Simulation summary

crystal & symmetry & theory & mean atomic volume [Å^3/atom] \\
\hline
tetragonal IrMoNi2 & I-4m2 & r²SCAN & 12.6 \\
IrCrO4 & Cmmm & SevenNet-0 (machine-learned potential) & 10.8 \\